Computed values

When CoAl3 (space group Pnma) is calculated with r2SCAN, the Co rms displacement from equilibrium along a, ⟨u_a²⟩^(1/2), at 298 K is 0.064 Å, the b-axis RMS displacement of Co at 298 K is 0.061 Å, the root mean square atomic displacement (Co, ∥ c, 298 K) is 0.077 Å, the Al rms displacement from equilibrium along a, ⟨u_a²⟩^(1/2), at 298 K is 0.079 Å, the b-axis RMS displacement of Al at 298 K is 0.085 Å and the root mean square atomic displacement (Al, ∥ c, 298 K) is 0.087 Å. We ran r2SCAN+rVV10 on La$_6$SbSe$_3$S$_2$ (space group C2/m, #12) and found that its average QTAIM charge of La is 1.55 e, its average QTAIM charge of Sb is -1.67 e, its average QTAIM charge of Se is -1.48 e and its average QTAIM charge of S is -1.60 e. When Ti$_4$ZnAlO$_2$ (space group P-6m2, #187) is calculated with r2SCAN (remark: metallic, and in good metals electrons carry most of the heat), the B/G is 1.64, the compressional wave velocity is 7.55 km s⁻¹, the shear sound velocity is 4.38 km s⁻¹, the mean sound speed is 4.86 km s⁻¹, the Debye temperature T$_D$ is 618 K and the lower limit of lattice thermal conductivity is 1.7 W/(m K). We ran r2SCAN shifted to the HSE06 gap on Ca$_2$AcRuO$_6$ (space group Pc, #7) and found that its direct absorption onset at α = 1 μm⁻¹ is 2.88 eV, its calculated optical absorption onset relative to E$_g$ is 0.03 eV, its direct absorption onset at α = 10 μm⁻¹ is 3.08 eV, its 589 nm absorption coefficient due to k-conserving transitions is 0.00 per μm and its maximum theoretical PV efficiency for a 0.5-micrometer-thick absorber (direct absorption only) is 5.5 %.